DFT results

Formula; Symmetry; Theory; Result
CdCaTe₂; P4/mmm; r²SCAN; "unit cell volume 122.1 Å³; number of atoms in the cell 4"
SnGeSi₄O₁₂; C2; vdW-DF-cx; "conventional cell volume 456.2 Å³; number of atoms in the cell 36; volume per atom 12.67 Å³"